Simulation summary

Within r2SCAN, orthorhombic Y<sub>5</sub>Pt<sub>2</sub>In<sub>4</sub> (Pbam) is found to have a cell volume of 536.8 Å³ and a number of atoms in the cell of 22.